Calculated properties

r2SCAN+rVV10 with HSE06 band edges run on cubic LaP(100)/cubic BaSnO3(100) stack, fit 3 finished: band offset VBM(LaP) − VBM(BaSnO3) = 2.87 eV, band offset CBM(LaP) − CBM(BaSnO3) = 0.362 eV
r2SCAN+U run on rhombohedral NiFe3Sn2(PO4)6 (R3) finished: on-site magnetic moment m_Ni = -1.72 Bohr magnetons
HSE06 run on amorphous Zr–Al–O (18.2 at.% Zr, 18.2 at.% Al and 63.6 at.% O), point defect Li(i) (remark: this method failed its lab check; a learned potential made the glass; the carrier often lies away from the defect) finished: σ[ε(+1/0)] over sites, level referenced to the VBM = 0.22 eV
r2SCAN+U run on PuMoO6 (P21/c) finished: mean atomic volume = 17.0 Å³/atom
G0W0@r2SCAN (with r2SCAN's spin-orbit coupling added) run on rhombohedral Sc3GaO6 (R-3) finished: computed spin-orbit-corrected G0W0 minimum direct gap = 7.19 eV, computed offset of the smallest direct gap above the band gap in G0W0 with SOC = 0.08 eV
r2SCAN+U run on monoclinic Tl4CePu3O12 (C2/m) finished: computed E_gap with SO coupling = 1.02 eV
r2SCAN run on monoclinic BaMg3Pb2 (C2/m) finished: DOS(EF) = 0.29 per eV per atom
r2SCAN run on Ni2P (P-62m) finished: net spin moment = 0.00 μB/atom
r2SCAN+rVV10 with dielectric-dependent hybrid r2SCAN band edges run on P-4m2 Ga2AsP(100) [zincblende (110)] on P-4m2 AlInP2(100) [zincblende (110)] (remark: not checked against measurements) finished: band offset VBM(Ga2AsP) − VBM(AlInP2) = 0.50 eV, band offset CBM(Ga2AsP) − CBM(AlInP2) = -0.03 eV
r2SCAN run on tetragonal CaInSn2 (P4/mmm) finished: shear modulus μ = 15.2 GPa, elastic modulus = 41.3 GPa, Poisson's ratio σ = 0.35, ρ = 6.19 g/cc, K = 47.4 GPa, AU = 0.27
r2SCAN+D3(BJ) run on rhombohedral Sn3SeS5 (R3), uniaxial strain ∥ [11-20]: -2.25%, transverse dimensions constant finished: lowest q = 0 optical phonon frequency ν_opt (minus sign if imaginary) = 73.05 cm⁻¹
r2SCAN run on NaRuF6 (R-3) finished: paramagnetic Curie temperature θp = -7.8 K
r2SCAN run on hexagonal Zr6NiP2 (P-62m) finished: K0 = 135 GPa
r2SCAN run on LiNbFeGe (F-43m) finished: nearest-neighbour Fe–Ge distance = 2.54 angstrom, nearest-neighbour Li–Nb distance = 2.54 angstrom, nearest-neighbour Nb–Fe distance = 2.54 angstrom
PBEsol run on hexagonal Nb2BAs (P6_3/mmc) finished: lowest q = 0 optical phonon frequency ν_opt (minus sign if imaginary) = 127.2 cm⁻¹, basal-plane resistivity due to electron-phonon scattering at 300 K = 39.95 micro-ohm cm, 300 K lattice-scattering resistivity along c = 15.46 micro-ohm cm, electron-phonon coupling strength λ = 0.299, conduction-electron mean free path at 300 K = 8.958 nm
PBEsol run on tetragonal B2NAs (P-4m2), +0.8% uniaxial strain parallel to [001] finished: computed energy band gap = 0.00 eV